DFT results

LaRuRhGa3 [P-6m2, hexagonal]
functional: r²SCAN
volume of the conventional unit cell: 321.5 Å³
number of atoms in the cell: 18

alpha-WO3 [P4/nmm, tetragonal]
functional: GGA-PBEsol
cell volume V (8 atoms): 111.5 Å³

KLi5P2 [R-3m, rhombohedral]
functional: r²SCAN
unit-cell volume (hexagonal axes): 409.0 Å³
number of formula units Z: 3

Sr2PbSnO6 [P4/mmm, tetragonal]
functional: MACE-MPA-0 (machine-learned potential)
cell volume (Z = 1): 148.4 Å³
volume per atom: 14.84 Å³

CeRh3 [Pm-3m]
functional: HSE
unit cell volume: 64.28 Å³
number of formula units Z: 1

MoReS3Te [P3m1, trigonal]
functional: PBE+D3(BJ)
unit cell volume (6 atoms): 114.4 Å³

Sr2ThO4 [Pbam, orthorhombic]
functional: r²SCAN
cell volume V (Z = 2): 238.7 Å³

tetragonal LiYO2 [I41/amd]
functional: GGA-PBEsol
unit cell volume (Z = 4): 201.0 Å³

Cs2AgInCl2F4 [I4/mmm, tetragonal]
functional: r²SCAN
cell volume V (Z = 2): 460.2 Å³

In4AlAs4Sb [R3m, rhombohedral]
functional: optB88-vdW
cell volume V (hexagonal axes, 30 atoms): 901.8 Å³
volume per atom: 30.06 Å³

InAuPdSb [F-43m]
functional: LDA
volume of the conventional unit cell: 308.7 Å³
number of atoms in the cell: 16

Al2Ga2AsPSb2 [Pm]
functional: GGA-PBE
volume of the conventional unit cell: 208.5 Å³
number of formula units Z: 1
volume per atom: 26.07 Å³

YZnAsO [P4/nmm]
functional: MACE-MPA-0 (machine-learned potential)
unit cell volume (8 atoms): 139.0 Å³

La2Pt3AuSn4 [P-4m2, tetragonal]
functional: r²SCAN
conventional cell volume: 230.6 Å³
number of atoms in the cell: 10

ScHf3TiMoN6 [C2, monoclinic]
functional: r²SCAN
unit cell volume: 264.0 Å³
number of atoms in the cell: 24

Hf3ZrN2 [Amm2, orthorhombic]
functional: rev-vdW-DF2
conventional cell volume: 186.2 Å³
number of formula units Z: 2
volume per atom: 15.51 Å³

InGa2N3 [Imm2, orthorhombic]
functional: GGA-PBEsol
unit cell volume: 154.2 Å³
number of atoms in the cell: 12

Mg2AlNbO6 [R3]
functional: GGA-PBEsol
conventional cell volume (hexagonal axes, 30 atoms): 302.0 Å³
volume per atom: 10.07 Å³

Hg8SeTe7 [Pmm2, orthorhombic]
functional: r²SCAN
cell volume V (16 atoms): 557.1 Å³

TmNiB2 [Pnma, orthorhombic]
functional: GGA-PBE
unit cell volume: 182.2 Å³
number of atoms in the cell: 16

Na6ZnCl8 [Fm-3m]
functional: r²SCAN
unit cell volume (60 atoms): 1378 Å³
volume per atom: 22.97 Å³

BaZnOSe [P6_3mc, hexagonal]
functional: r²SCAN
volume of the unit cell: 184.2 Å³
number of formula units Z: 2
volume per atom: 23.02 Å³

LaYAl2Se6 [R32, rhombohedral]
functional: SevenNet-l3i5 (machine-learned potential)
unit cell volume (hexagonal axes): 716.6 Å³
number of atoms in the cell: 30

TlGaPAs [P2221]
functional: MACE-MPA-0 (machine-learned potential)
conventional cell volume: 205.2 Å³
number of formula units Z: 2
volume per atom: 25.65 Å³

Ir2TaAl [I4/mmm, tetragonal]
functional: LDA
volume of the unit cell (8 atoms): 116.3 Å³
volume per atom: 14.54 Å³

WOsC [P63mc]
functional: r²SCAN
cell volume V (Z = 2): 70.56 Å³

Ga6Se7 [P2_1/m, monoclinic]
functional: r2SCAN+rVV10
unit cell volume: 589.7 Å³
number of atoms in the cell: 26

Cr2O3 [R-3c, rhombohedral]
functional: r2SCAN+U
volume of the unit cell (hexagonal axes): 291.3 Å³
number of formula units Z: 6

RuAgF6 [R-3, rhombohedral]
functional: PET-OMat-S (machine-learned potential)
unit cell volume (hexagonal axes): 397.0 Å³
number of atoms in the cell: 24
volume per atom: 16.54 Å³

Ta3Ga2N [P4_132, cubic]
functional: r²SCAN
cell volume V (Z = 4): 340.0 Å³

Pb6SeS5 [P-62m, hexagonal]
functional: GGA-PBEsol
volume of the unit cell (12 atoms): 317.6 Å³

Sc2Zn3Al [Cm, monoclinic]
functional: GGA-PBEsol
unit-cell volume (12 atoms): 204.8 Å³